compound, space group, method, result
CuNiF7, "C2/c, #15", r2SCAN, cell volume 905.0 Å³; number of formula units Z 8; volume per atom 12.57 Å³
LiCu, "R-3m, #166", PBE+D3, cell volume (hexagonal axes) 70.66 Å³; number of formula units Z 3
FeRuRhGe, "F-43m, #216", HSE06, cell volume 213.8 Å³; number of formula units Z 4
UPdIn, "P-62m, #189", PBEsol, cell volume 187.7 Å³; number of atoms in the cell 9; volume per atom 20.85 Å³
Zr6ZnSn, Pm-3, r2SCAN, cell volume 172.6 Å³; number of atoms in the cell 8
Mn2ZnGa, Fm-3m, PET-OMat-S (machine-learned potential), cell volume (Z = 4) 213.8 Å³
Na4HgPt3O8, C2/m, r2SCAN, cell volume 398.4 Å³; number of formula units Z 2
Sr5Si2N6, "C2/m, #12", r2SCAN, cell volume (Z = 4) 859.6 Å³
CaMn3Te4, "Fdd2, #43", r2SCAN+rVV10, cell volume (Z = 8) 1683 Å³
Li2ZnGeS4, "C2, #5", LDA, cell volume (Z = 2) 307.8 Å³
CdZn3O4, P-4m2, PET-OMat-S (machine-learned potential), cell volume 107.5 Å³; number of formula units Z 1
Ni2B, I4/mcm, MACE-MPA-0 (machine-learned potential), cell volume (Z = 4) 105.9 Å³
Fe3Si, Fm-3m, HSEsol, cell volume 183.2 Å³; number of formula units Z 4
V2CrPd, "Ama2, #40", SevenNet-l3i5 (machine-learned potential), cell volume (Z = 4) 216.6 Å³; volume per atom 13.53 Å³
Mn4CuAl5, "P4/mmm, #123", PBEsol, cell volume 127.3 Å³; number of formula units Z 1
WAl4, Cm, BEEF-vdW, cell volume (Z = 6) 483.3 Å³
B2 NbRu, -, PBE, cell volume 31.83 Å³; number of atoms in the cell 2
Yb4Sb2O, I4/mmm, PBEsol, cell volume 332.0 Å³; number of atoms in the cell 14
Ta2CN, "Amm2, #38", PET-OMat-S (machine-learned potential), cell volume (24 atoms) 284.8 Å³
Gd8CrTe13Cl, "Cmc21, #36", r2SCAN+rVV10, cell volume (Z = 4) 2656 Å³
HfTi3C2, "P-3m1, #164", r2SCAN, cell volume 169.2 Å³; number of formula units Z 2
TiSn2TaSe8, "P2/m, #10", rev-vdW-DF2, cell volume 295.0 Å³; number of formula units Z 1
Cr3GeN, "Pmc21, #26", r2SCAN, cell volume 124.8 Å³; number of formula units Z 2; volume per atom 12.48 Å³
Cd3Se2Te, "I-4m2, #119", vdW-DF-C09, cell volume (12 atoms) 365.4 Å³; volume per atom 30.45 Å³
HfO2, "P3121, #152", SevenNet-l3i5 (machine-learned potential), cell volume 225.5 Å³; number of atoms in the cell 9
ZrTi2, "P6/mmm, #191", r2SCAN, cell volume 58.86 Å³; number of atoms in the cell 3
Cs3H2F, "Cmcm, #63", PBEsol, cell volume 691.8 Å³; number of formula units Z 4
W6AlGa2C3, Cm, r2SCAN, cell volume (24 atoms) 312.1 Å³
Ti3Ga, "I4/mmm, #139", r2SCAN, cell volume 130.5 Å³; number of atoms in the cell 8; volume per atom 16.31 Å³
BiSbTe3, "R3m, #160", PET-OMAD-S (machine-learned potential), "cell volume (hexagonal axes, 15 atoms) 468.2 Å³"
cubic Pb2LuTaO6, -, HSE06, cell volume (Z = 4) 570.8 Å³
Ba2CuAu2, "C2/m, #12", r2SCAN, cell volume (Z = 4) 591.0 Å³